Cl4HfI2Rb2 [I4/mmm] by r²SCAN with spin–orbit coupling => spin splitting of the valence band 0.00 meV, valence-band spin-splitting coefficient α 0.00 eV Å, spin-splitting energy ΔE (CB) 0.00 meV, k-linear conduction-band spin-splitting coefficient 0.00 eV Å
AcO6RhTe [P312] by r²SCAN with spin–orbit coupling => spin splitting of the valence band 190 meV, spin-splitting energy ΔE (CB) 74 meV
C11H11BrN2O2 [P21] by r²SCAN with spin–orbit coupling => spin splitting of the valence band 4 meV, spin-splitting energy ΔE (CB) 0.00 meV
Br3ClCs6H2 [C2/m] by r²SCAN with spin–orbit coupling => spin splitting of the valence band 0.00 meV, valence-band spin-splitting coefficient α 0.00 eV Å, spin-splitting energy ΔE (CB) 0.00 meV, k-linear conduction-band spin-splitting coefficient 0.00 eV Å